At the r²SCAN level, monoclinic Ag3GeSe2S2 (space group C2) shows a Vzz at the Ge nucleus of -0.59 ×10²¹ V/m², a (Vxx − Vyy)/Vzz at the Ge site of 0.89, a magnitude of e²qQ/h at the Ge site of 2.78 MHz, a highest ν_NQR(Ge) of 0.431 MHz, a Vzz at the Se nucleus of 26.7 ×10²¹ V/m² and a (Vxx − Vyy)/Vzz at the Se site of 0.12.
At the r²SCAN level, MgAuZn (space group I4mm) shows a Vzz at the Mg nucleus of -0.41 ×10²¹ V/m², a (Vxx − Vyy)/Vzz at the Mg site of 0.00, a magnitude of e²qQ/h at the Mg site of 1.96 MHz, a highest ν_NQR(Mg) of 0.588 MHz, a Vzz at the Zn nucleus of -2.34 ×10²¹ V/m² and a (Vxx − Vyy)/Vzz at the Zn site of 0.00.
According to r²SCAN, triclinic Nb2V5W2 (space group P-1) has a Vzz at the Nb nucleus of 2.90 ×10²¹ V/m², a (Vxx − Vyy)/Vzz at the Nb site of 0.81, a magnitude of e²qQ/h at the Nb site of 22.5 MHz, a highest ν_NQR(Nb) of 3.54 MHz, a Vzz at the W nucleus of -7.60 ×10²¹ V/m² and a (Vxx − Vyy)/Vzz at the W site of 0.50.
At the r2SCAN+rVV10 level, triclinic C13H8Br2ClNO (space group P-1) shows a Vzz at the O nucleus of 13.3 ×10²¹ V/m², a (Vxx − Vyy)/Vzz at the O site of 0.32, a magnitude of e²qQ/h at the O site of 8.24 MHz, a highest ν_NQR(O) of 2.42 MHz, a Vzz at the N nucleus of -7.67 ×10²¹ V/m² and a (Vxx − Vyy)/Vzz at the N site of 0.01.
According to r²SCAN, cubic Cs3(BH4)(B12H12) (space group P23) has a Vzz at the Cs nucleus of -4.57 ×10²¹ V/m², a (Vxx − Vyy)/Vzz at the Cs site of 0.37, a magnitude of e²qQ/h at the Cs site of 0.379 MHz and a highest ν_NQR(Cs) of 0.080 MHz.
At the r²SCAN level, tetragonal CoNi2Pt (space group I-4m2) shows a Vzz at the Co nucleus of -2.92 ×10²¹ V/m², a (Vxx − Vyy)/Vzz at the Co site of 0.00, a magnitude of e²qQ/h at the Co site of 29.7 MHz and a highest ν_NQR(Co) of 6.36 MHz.
According to r2SCAN+rVV10, rhombohedral Cs8I4Cl3F (space group R-3m) has a Vzz at the Cl nucleus of 0.68 ×10²¹ V/m², a (Vxx − Vyy)/Vzz at the Cl site of 1, a magnitude of e²qQ/h at the Cl site of 1.34 MHz, a highest ν_NQR(Cl) of 0.773 MHz, a Vzz at the F nucleus of -0.26 ×10²¹ V/m² and a (Vxx − Vyy)/Vzz at the F site of 0.00.
At the r²SCAN level, orthorhombic BaCa2IrO5 (space group Immm) shows a Vzz at the Ba nucleus of 10.7 ×10²¹ V/m², a (Vxx − Vyy)/Vzz at the Ba site of 0.04, a magnitude of e²qQ/h at the Ba site of 61.0 MHz, a highest ν_NQR(Ba) of 30.5 MHz, a Vzz at the Ca nucleus of 1.27 ×10²¹ V/m² and a (Vxx − Vyy)/Vzz at the Ca site of 0.45.
At the r2SCAN+rVV10 level, monoclinic NaBeInF4 (space group P2_1/m) shows a Vzz at the Na nucleus of -0.93 ×10²¹ V/m², a (Vxx − Vyy)/Vzz at the Na site of 0.48, a magnitude of e²qQ/h at the Na site of 2.34 MHz, a highest ν_NQR(Na) of 1.22 MHz, a Vzz at the Be nucleus of -0.25 ×10²¹ V/m² and a (Vxx − Vyy)/Vzz at the Be site of 0.74.
At the r²SCAN level, orthorhombic LaYNiPt (space group Amm2) shows a Vzz at the La nucleus of 3.67 ×10²¹ V/m², a (Vxx − Vyy)/Vzz at the La site of 0.90, a magnitude of e²qQ/h at the La site of 18.3 MHz, a highest ν_NQR(La) of 3.58 MHz, a Vzz at the Y nucleus of 4.14 ×10²¹ V/m² and a (Vxx − Vyy)/Vzz at the Y site of 0.43.
According to r²SCAN, monoclinic Y2Rh2Cu (space group C2/c) has a Vzz at the Y nucleus of 6.20 ×10²¹ V/m², a (Vxx − Vyy)/Vzz at the Y site of 0.39, a Vzz at the Rh nucleus of -13.7 ×10²¹ V/m², a (Vxx − Vyy)/Vzz at the Rh site of 0.87, a Vzz at the Cu nucleus of -3.83 ×10²¹ V/m² and a (Vxx − Vyy)/Vzz at the Cu site of 0.58.
At the r²SCAN level, orthorhombic Mg2InGa5 (space group Pbam) shows a Vzz at the Mg nucleus of -0.11 ×10²¹ V/m², a (Vxx − Vyy)/Vzz at the Mg site of 0.60, a magnitude of e²qQ/h at the Mg site of 0.539 MHz, a highest ν_NQR(Mg) of 0.152 MHz, a Vzz at the In nucleus of 3.53 ×10²¹ V/m² and a (Vxx − Vyy)/Vzz at the In site of 0.42.